BiCdSrNa (F-43m) by vdW-DF2 => volume of the unit cell 543.0 Å³, number of atoms in the cell 16, volume per atom 33.94 Å³
SnIn2PdCu5Sb (Pm) by MACE-MPA-0 (machine-learned potential) => volume of the unit cell (10 atoms) 179.1 Å³
CsMgB3F12 (R3c) by DFT-r2SCAN => volume of the unit cell (hexagonal axes, 102 atoms) 1444 Å³, volume per atom 14.16 Å³
Mg2SrGe (P6_3/mmc) by DFT-r2SCAN => volume of the unit cell 210.7 Å³, number of atoms in the cell 8